## Cd₂Ge₂As₃P (C2, no. 5)
r2SCAN+rVV10 results
magnetic moment: 0.00 μB/atom

## Y₃Fe₆Co₂Ni (R3̄m, no. 166)
r2SCAN results
log moment slope with log volume: 0.67
hydrostatic bulk modulus: 114 GPa

## CaFeSbO₅ (C2/c, no. 15)
r2SCAN+U results
log moment slope with log volume: 0.01
hydrostatic bulk modulus: 89.3 GPa

## C₈H₁₃ClN₄O₃ (C2, no. 5)
r2SCAN+rVV10 results
elastic constant (C11): 86.2 GPa
elastic constant (C12): 13.3 GPa
elastic constant (C13): 33.4 GPa
elastic constant (C22): 24.0 GPa
elastic constant (C23): 10.6 GPa
elastic constant (C33): 48.6 GPa